{"compound": "RuHgCsBr6", "space_group": "C2", "method": "r2SCAN+rVV10", "electron effective mass along [010] [m₀]": 12, "electron effective mass at 2° from [101] [m₀]": 20}
{"compound": "C5H6N10O", "space_group": "P-1", "method": "HSE06 hybrid DFT", "theoretical energy gap [eV]": 3.24}
{"compound": "Sr2Rh5B4", "space_group": "Fmmm", "system": "(111) surface, ending in half a plane of Rh over Sr", "method": "r2SCAN meta-GGA", "mean in-plane tensile surface stress [N/m]": 1.5}
{"compound": "HfAu2Rb2S4", "space_group": "C222", "system": "at the lattice parameters of Rb2Ag2HfS4", "method": "DFT (PBEsol)", "lowest zone-center optical phonon frequency (negative if imaginary) [cm-1]": 13.76}
{"compound": "B5H11", "space_group": "P21/c", "method": "r2SCAN+rVV10 shifted to the HSE06 gap", "direct absorption onset at α = 1 μm⁻¹ [eV]": 5.99, "theoretical absorption onset energy minus bandgap [eV]": 0.22, "direct absorption onset at α = 10 μm⁻¹ [eV]": 6.14, "direct absorption coefficient at 589 nm [per μm]": 0.00, "photovoltaic efficiency limit of a 0.5 μm film from direct optical transitions [%]": 0.0}
{"compound": "Sn4Pt3RhLa2", "space_group": "P-4m2", "system": "Sn-119 Mossbauer data", "method": "r2SCAN meta-GGA", "average isomer shift relative to CaSnO3 or SnO2 [mm/s]": 1.58}
{"compound": "GeO2", "system": "N migration by the vacancy mechanism, rutile, on O's site, paired with a vacancy of O, charge +1", "method": "CCSD(T) embedded in RPA+", "remark": "this method missed its lab check", "3D migration barrier [eV]": 2.59}
{"compound": "La4CSb2", "space_group": "I4/mmm", "method": "r2SCAN+rVV10", "average QTAIM atomic volume of La [Å3]": 25.1, "average QTAIM atomic volume of C [Å3]": 16.7, "average QTAIM atomic volume of Sb [Å3]": 48.7}